DFT results

According to r²SCAN, alpha-tin(II) diphosphate (remark: the crystal is unstable) has an energy to give off O2 of 6.37 eV per molecule.